Computed values

crystal & space group & method & result \\
\hline
SrNiIO6 & #5 & r2SCAN & dE_g/dP -1.4 meV/GPa; calculated ∂E$_g$/∂(ln V) 0.14 eV; calculated a$_V$ (lowest direct gap) 0.03 eV; volume scaling exponent of the magnetic moment 0.35; bulk modulus of elasticity 97.6 GPa \\
Ca11Mn2N10 & Cm & r2SCAN & dE_g/dP -10.6 meV/GPa; calculated ∂E$_g$/∂(ln V) 0.64 eV; calculated a$_V$ (lowest direct gap) 0.64 eV; volume scaling exponent of the magnetic moment 0.16; bulk modulus of elasticity 60.0 GPa \\
CsCN$_7$ & P2$_1$2$_1$2$_1$ & r2SCAN & dE_g/dP -97.5 meV/GPa; calculated ∂E$_g$/∂(ln V) 1.06 eV; calculated a$_V$ (lowest direct gap) 0.68 eV; bulk modulus of elasticity 10.8 GPa \\
Na2MoO4 & Fd-3m & r2SCAN & dE_g/dP 15.6 meV/GPa; calculated ∂E$_g$/∂(ln V) -0.94 eV; calculated a$_V$ (lowest direct gap) -0.97 eV; bulk modulus of elasticity 59.8 GPa \\